DFT results

[TPSS] CdLaAg2 [R-3m, #166]: volume of the unit cell (hexagonal axes) = 279.1 Å³, number of atoms in the cell = 12
[DFT (r2SCAN)] VMnP2 [Pmc21, #26]: volume of the unit cell (Z = 2) = 108.1 Å³
[PBE+D3(BJ)] hcp Tl: volume of the unit cell (2 atoms) = 59.26 Å³
[DFT (r2SCAN)] Pb3Sn3S2Se4 [P-3m1]: volume of the unit cell = 329.2 Å³, number of formula units Z = 1, volume per atom = 27.44 Å³
[PET-OMat-S (machine-learned potential)] Ga2AlAs2Sb [P3m1, #156]: volume of the unit cell = 154.4 Å³, number of formula units Z = 1
[DFT-PBEsol] half-Heusler TiCoSb: volume of the unit cell (12 atoms) = 196.9 Å³
[HISS] PdPtNiGa [P4/nmm, #129]: volume of the unit cell (Z = 2) = 107.2 Å³
[DFT-PBEsol] TbNi2Ge2 [I4/mmm, #139]: volume of the unit cell (Z = 2) = 156.1 Å³, volume per atom = 15.61 Å³
[hybrid DFT (HSE06)] La2NiP2 [I4/mmm, #139]: volume of the unit cell = 248.6 Å³, number of atoms in the cell = 10
[DFT (r2SCAN)] Ba2SrNAs [P4/mmm, #123]: volume of the unit cell (Z = 1) = 150.1 Å³, volume per atom = 30.01 Å³
[hybrid DFT (HSE06)] CsCuF3 [P4/mbm, #127]: volume of the unit cell (Z = 2) = 171.0 Å³, volume per atom = 17.10 Å³
[hybrid DFT (HSE06)] calomel (HgCl): volume of the unit cell (8 atoms) = 249.8 Å³
[SevenNet-l3i5 (machine-learned potential)] Sc2PbSnO6 [R3, #146]: volume of the unit cell (hexagonal axes) = 403.2 Å³, number of formula units Z = 3
[DFT (LDA)] Pb5Se2Te3 [C2/m]: volume of the unit cell (20 atoms) = 601.4 Å³
[rev-vdW-DF2] SnMoS3Se [P3m1, #156]: volume of the unit cell (6 atoms) = 126.3 Å³
[DFT (LDA)] La4Tl2O [I4/mmm, #139]: volume of the unit cell (Z = 2) = 389.9 Å³, volume per atom = 27.85 Å³
[DFT (r2SCAN)] Y6CSe5 [C2/m, #12]: volume of the unit cell = 548.3 Å³, number of formula units Z = 2
[DFT-PBEsol] Y6Rh2Al5ZnGe4 [Amm2]: volume of the unit cell (Z = 2) = 690.1 Å³, volume per atom = 19.17 Å³
[DFT (LDA)] 2H-WSSe: volume of the unit cell (6 atoms) = 110.0 Å³
[hybrid DFT (HSE06)] V3WCo4Ge4 [Pm]: volume of the unit cell (12 atoms) = 150.3 Å³
[DFT (r2SCAN)] La2MgPb [Fm-3m, #225]: volume of the unit cell = 504.0 Å³, number of atoms in the cell = 16, volume per atom = 31.50 Å³
[TM] TiSnO4 [I41md, #109]: volume of the unit cell = 274.7 Å³, number of formula units Z = 4
[DFT-PBEsol] LaMgAg2In2 [P-3m1, #164]: volume of the unit cell (6 atoms) = 137.9 Å³, volume per atom = 22.98 Å³
[DFT (r2SCAN)] Rb2Sr2W3O12 [R-3, #148]: volume of the unit cell (hexagonal axes, 57 atoms) = 746.7 Å³
[hybrid DFT (HSE06)] NaCuZnTe2 [P3m1, #156]: volume of the unit cell (5 atoms) = 130.7 Å³
[r²SCAN+rVV10] Sr4C2Cl5 [Immm, #71]: volume of the unit cell = 566.7 Å³, number of atoms in the cell = 22
[r²SCAN+U] Cu2TiF7 [P21, #4]: volume of the unit cell = 252.2 Å³, number of formula units Z = 2, volume per atom = 12.61 Å³
[PET-OMat-S (machine-learned potential)] Mo3Rh2Cu3 [P-4m2, #115]: volume of the unit cell = 111.6 Å³, number of atoms in the cell = 8
[hybrid DFT (HSE06)] Mg2AsP7 [P1, #1]: volume of the unit cell = 199.9 Å³, number of formula units Z = 1
[r²SCAN+rVV10] AuMo2S4Br [Cmm2, #35]: volume of the unit cell = 668.5 Å³, number of atoms in the cell = 32, volume per atom = 20.89 Å³
[DFT-PBEsol] CoPd3 [P63/mmc]: volume of the unit cell = 110.1 Å³, number of formula units Z = 2
[hybrid DFT (HSE06)] ScTiPd4Al2 [P4/mmm, #123]: volume of the unit cell = 123.8 Å³, number of formula units Z = 1